Crystal  Symmetry  Method  Result
Mo2GeSi3  Amm2  r²SCAN  unit-cell volume 165.5 Å³; number of formula units Z 2
BaZnOSe  Cmcm  r²SCAN  unit-cell volume (Z = 4) 334.7 Å³
HfSn2GeO8  Pmmm  GGA-PBEsol  unit-cell volume 139.8 Å³; number of atoms in the cell 12
K2NiSb2  Cmcm  r²SCAN  unit-cell volume 624.6 Å³; number of atoms in the cell 20
O3-NaScO2  -  r²SCAN  unit-cell volume (hexagonal axes) 139.7 Å³; number of atoms in the cell 12
Mg7BeSe8  P3m1  PET-OMat-S+D3(BJ) (machine-learned potential)  unit-cell volume (16 atoms) 392.8 Å³; volume per atom 24.55 Å³
ZrTaSi3C5  Cm  r²SCAN  unit-cell volume 243.8 Å³; number of atoms in the cell 20
Ga2PN  P-4m2  PBE+D4  unit-cell volume (Z = 1) 62.17 Å³; volume per atom 15.54 Å³
Hf5Hg3C4  P-3m1  r2SCAN+rVV10  unit-cell volume 186.5 Å³; number of formula units Z 1
WMo2C3  Cm  GGA-PBEsol  unit-cell volume 122.3 Å³; number of formula units Z 2; volume per atom 10.19 Å³
rocksalt gallium(III) nitride  Fm-3m  GGA-PBEsol  unit-cell volume 75.29 Å³; number of formula units Z 4; volume per atom 9.412 Å³
RbAu3S2  P-3m1  PET-MAD-S 1.6+D3(BJ) (machine-learned potential)  unit-cell volume 158.3 Å³; number of atoms in the cell 6
Nb2AuAl3  P6_3/mmc  r²SCAN  unit-cell volume 191.8 Å³; number of formula units Z 2; volume per atom 15.98 Å³
Pd4Ag2Hg4Cd3S4  P-4m2  r2SCAN+rVV10  unit-cell volume (Z = 1) 344.9 Å³
RhCoAl2  P4/mmm  GGA-PBE  unit-cell volume 50.38 Å³; number of atoms in the cell 4; volume per atom 12.59 Å³
La7Y2BiP6S2  R-3  r²SCAN  unit-cell volume (hexagonal axes, Z = 3) 1466 Å³
Ta2CdC  P63/mmc  GGA-PBEsol  unit-cell volume 121.5 Å³; number of atoms in the cell 8; volume per atom 15.19 Å³
HfZrCN  P4mm  OFR2  unit-cell volume 97.29 Å³; number of atoms in the cell 8; volume per atom 12.16 Å³
NaTlSeS2  Cmc21  r2SCAN+rVV10  unit-cell volume 488.4 Å³; number of formula units Z 4
TlNbCl3  P-6  r2SCAN+U  unit-cell volume (10 atoms) 257.9 Å³
Hf4IrAg  P4/mmm  r²SCAN  unit-cell volume (6 atoms) 117.5 Å³
Cs2Pt (cesium platinide)  Fm-3m  LDA  unit-cell volume 472.3 Å³; number of formula units Z 4
CaCuSi2  Cmcm  HISS  unit-cell volume (16 atoms) 295.0 Å³
wurtzite ZnS  P63mc  PBE+D3  unit-cell volume (Z = 2) 78.00 Å³; volume per atom 19.50 Å³